At the r2SCAN level, NdBe$_{13}$ (space group Fm$\bar{3}$c) shows a bulk modulus K of 111 GPa. At the r2SCAN level, aluminum orthophosphate (space group P4$_{2}$/m) shows a net spin moment of 0.00 μ_B/atom.